DFT results

We ran r2SCAN+U on BaCrF4 in I4/mcm (remark: without LO-TO splitting) and found that its maximum zone-center phonon frequency (no LO-TO splitting) is 471 cm⁻¹.
We ran r2SCAN+SOC on Fe2Ni2Pd2Pt in C2/m and found that its net spin magnetization is 1.14 T.